Simulation summary

crystal  symmetry  system  functional  result
Be2Si2PSb3  C2  -  DFT-r2SCAN  lowest zone-center optical phonon frequency (negative if imaginary) 96.49 cm-1
Al2EuLaO6  Imm2, no. 44  -  DFT-r2SCAN  site-resolved magnetic moment (Eu) 6.05 μB
β-O5PV2  I4_1/amd, no. 141  (110) slab, outermost layer V2O4, subsurface OP and, on the other side, outermost layer OP, subsurface V2O4  DFT-r2SCAN  average surface formation energy 1.60 J/m²; half the trace of the mean surface stress tensor (tensile positive) 0.1 N/m
BiSe2  P-1, no. 2  pressure: 2 GPa  rVV10  V/N 28.5 A^3/atom